Simulation summary

crystal & symmetry & functional & calculated separation of the self-trapped hole level from the CBM (any SOC correction included in the gap) [eV] \\
\hline
InPO4·H2O & P-1 & derived from HSE06, and from the study of self-trapping (r²SCAN, with the carrier's self-interaction removed), with any spin-orbit correction & 3.02 \\